Calculated properties

## GaN(111)B [F4̄3m]/ZnO(0001)A [P6₃mc] stack, lattice match 2
r²SCAN+rVV10 results
ideal work of separation: 5.13 J/m^2
minimum atom–atom distance between film and substrate: 1.91 Å
interface dipole barrier: 1.73 eV

## PbI₂(0001) [P6₃mc] [4H polytype]/CuInS₂(110) [I4̄2d] stack
r²SCAN+rVV10 results
ideal work of separation: 0.219 J/m^2
minimum atom–atom distance between film and substrate: 3.31 Å
interface dipole barrier: -0.449 eV

## LiBr(100) [Fm3̄m]/Sc₂S₃(001) [Fddd] stack, lattice match 2
r²SCAN+rVV10 results
ideal work of separation: 0.427 J/m^2
minimum atom–atom distance between film and substrate: 2.50 Å
interface dipole barrier: -0.0442 eV

## NiAl(110) [Pm3̄m]/CdS(110) [F4̄3m] stack
r²SCAN+rVV10 results
remark: this method failed a lab check: work of separation
ideal work of separation: 1.28 J/m^2